CaAl2Se4, (100) thin film, about 7 Å thick, orientation given in the ordered crystal's axes, with tellurium in place of the outermost selenium by TASK -> electron affinity χ 2.35 eV
MoFeCoGe (F-43m) by r²SCAN+rVV10 -> magnetic moment 0.73 μB per atom
magnesiocoulsonite (MgV2O4) by DFT-r2SCAN -> theoretical bandgap energy 0.49 eV
Nb3Ir (Pm-3n), +1.2% biaxial strain in the (111) plane by DFT-PBEsol -> N(E) within ~0.2 eV of E_F 0.683 states/eV per atom, strain energy per atom 4.920 meV per atom, mean in-plane stress σ_∥ (positive = tensile) 3.986 GPa